Computed values

| crystal | space group | method | result |
|---|---|---|---|
| tetragonal SrLaTi$_{2}$O$_{6}$ | I-42m | r²SCAN+U | formation energy relative to the convex hull 11 meV atom⁻¹; DOS at E$_{F}$ 0.20 per eV per atom; γ$_{bare}$ 4.6 mJ/(mol K²); density 5.73 g cm⁻³ |
| monoclinic Ta$_{3}$Nb$_{6}$W | P2$_{1}$/m | r2SCAN | formation energy relative to the convex hull 20 meV atom⁻¹; crystal binding energy relative to isolated atoms 7.05 eV atom⁻¹; DOS at E$_{F}$ 1.17 per eV per atom; γ$_{bare}$ 27.6 mJ/(mol K²); density 11.99 g cm⁻³; formation energy with SOC -0.003 eV atom⁻¹ |
| monoclinic LiRhS$_{4}$ | P2$_{1}$/c | r2SCAN | formation energy relative to the convex hull 0.0 meV atom⁻¹; crystal binding energy relative to isolated atoms 3.84 eV atom⁻¹; DOS at E$_{F}$ 0.08 per eV per atom; γ$_{bare}$ 1.20 mJ/(mol K²); density 4.09 g cm⁻³ |
| LuMn6Ge6 | P6/mmm | r2SCAN | formation energy relative to the convex hull 2 meV atom⁻¹; crystal binding energy relative to isolated atoms 3.90 eV atom⁻¹; DOS at E$_{F}$ 0.24 per eV per atom; γ$_{bare}$ 7.3 mJ/(mol K²); density 8.37 g cm⁻³ |
| tetragonal ScMgCu$_{4}$Ga$_{2}$ | P4/mmm | r2SCAN | formation energy relative to the convex hull 80 meV atom⁻¹; crystal binding energy relative to isolated atoms 3.62 eV atom⁻¹; DOS at E$_{F}$ 0.26 per eV per atom; γ$_{bare}$ 4.96 mJ/(mol K²); density 6.79 g cm⁻³ |
| hexagonal Zr$_{2}$Ir$_{3}$Al | P6$_{3}$/mmc | r2SCAN | formation energy relative to the convex hull 23 meV atom⁻¹; crystal binding energy relative to isolated atoms 7.03 eV atom⁻¹; DOS at E$_{F}$ 0.68 per eV per atom; γ$_{bare}$ 9.60 mJ/(mol K²); density 13.16 g cm⁻³; formation energy with SOC -0.978 eV atom⁻¹ |
| orthorhombic KTh$_{2}$Se$_{6}$ | Immm | r²SCAN+rVV10 | formation energy relative to the convex hull 0.0 meV atom⁻¹; crystal binding energy relative to isolated atoms 5.01 eV atom⁻¹; DOS at E$_{F}$ 0.08 per eV per atom; γ$_{bare}$ 1.71 mJ/(mol K²); density 6.34 g cm⁻³; formation energy with SOC -1.690 eV atom⁻¹ |
| HoCu2In | Fm-3m | r2SCAN | formation energy relative to the convex hull 31 meV atom⁻¹; DOS at E$_{F}$ 0.32 per eV per atom; γ$_{bare}$ 3.04 mJ/(mol K²); density 9.61 g cm⁻³ |